Simulation summary

CuAl2Cl8 (copper(II) chloroaluminate) (space group P21/c)
functional: r2SCAN+rVV10
stiffness coefficient c11: 14.9 GPa
stiffness coefficient c12: 9.1 GPa
stiffness coefficient c13: 4.6 GPa
stiffness coefficient c22: 21.0 GPa
stiffness coefficient c23: 7.4 GPa
stiffness coefficient c33: 28.7 GPa

NiPd4Zn3 (space group P4/mmm)
functional: r2SCAN
Ni 3d projected DOS at the Fermi level (states/eV per Ni atom): 1.61
Pd 4d projected DOS at the Fermi level (states/eV per Pd atom): 0.25
Zn 3d projected DOS at the Fermi level (states/eV per Zn atom): 0.006